Calculated properties

compound  space group  method  result
KBiCu2Cl6  R-3  r2SCAN+rVV10  in-plane (ab) hole effective mass 13 mₑ
Mn3(PO4)2  P21/c  r2SCAN+U  hole effective mass along the b axis 3.5 mₑ; m*h (22° off [101]) 8.0 mₑ; m*h (12° off [10−1]) 32 mₑ
Be(NO3)2·4H2O  I-42d  r2SCAN+rVV10  in-plane (ab) hole effective mass 8.6 mₑ; hole effective mass along c 41 mₑ
Ca5AgCl12  C2/m  r2SCAN+rVV10  hole effective mass at 15° from the a axis 27 mₑ
SrCaSn(PO4)2  P21/m  r2SCAN meta-GGA  hole effective mass along the b axis 4.2 mₑ
C7H13Cl2N3O2  P21  r2SCAN+rVV10  hole effective mass along the b axis 7.5 mₑ; [101] hole mass 13 mₑ
monoclinic silver(II) oxide  -  r2SCAN meta-GGA  hole effective mass along the b axis 1.0 mₑ; valence-band hole effective mass at an angle of 29° to the reciprocal axis a* 1.1 mₑ; effective mass of holes at 29° to the c-axis 2.7 mₑ
Na2Tl2P2S6  C2/m  r2SCAN+rVV10  mh at 13° to the (001) plane normal 0.41 mₑ; hole effective mass along the b axis 1.9 mₑ; hole effective mass at 13° from the a axis 3.5 mₑ
CaMg5S6  C2/m  r2SCAN meta-GGA  m*h (15° off [101]) 0.93 mₑ; m*h (15° off [10−1]) 1.2 mₑ; hole effective mass along the b axis 1.3 mₑ
Li3YSc2Se6  C2/m  r2SCAN meta-GGA  mh at 8° to the (001) plane normal 0.74 mₑ; hole effective mass along the b axis 0.80 mₑ; hole effective mass at 8° from the a axis 0.84 mₑ
CsCoAsCl6  C2  r2SCAN+U+rVV10  hole effective mass along the b axis 4.6 mₑ; [10−1] hole mass 5.5 mₑ; m*h (13° off [101]) 8.8 mₑ
Tl2AgCrCl6  C2/m  r2SCAN+U+rVV10  valence-band hole effective mass at an angle of 4° to the reciprocal axis a* 0.98 mₑ; effective mass of holes at 4° to the c-axis 2.0 mₑ; hole effective mass along the b axis 2.6 mₑ
MgZnPdF6  P-31c  r2SCAN meta-GGA  in-plane (ab) hole effective mass 19 mₑ
AlH5C6OCl2  P-1  r2SCAN+rVV10  mh* (∥ a) 1.1 mₑ; m*h (24° off [111]) 3.0 mₑ
Sr2ZnBiSb  Cmc21  r2SCAN+rVV10  mh* (∥ a) 0.15 mₑ; hole effective mass along the b axis 0.71 mₑ; hole effective mass along c 0.88 mₑ
C6O3N6  P21  r2SCAN+rVV10  valence-band hole effective mass at an angle of 12° to the reciprocal axis a* 4.2 mₑ; effective mass of holes at 12° to the c-axis 6.6 mₑ